DFT results

orthorhombic Gd2TiO5 / DFT-r2SCAN / rms displacement at 298 K (Gd, a): 0.090 Å / rms displacement at 298 K (Gd, b): 0.065 Å / rms displacement at 298 K (Gd, c): 0.082 Å / rms displacement at 298 K (Ti, a): 0.079 Å / rms displacement at 298 K (Ti, b): 0.060 Å / rms displacement at 298 K (Ti, c): 0.075 Å